Computed values

zinc-blende Ge0.5Si0.5; r2SCAN with the gap of HSE06, with independent particles; film's extinction coefficient k at 365 nm 1.80; film's refractive index n at 365 nm 5.02
ScCuIn2 (space group I4/mmm); r2SCAN+rVV10, with independent particles; film's extinction coefficient k at 365 nm 2.72; film's refractive index n at 365 nm 2.38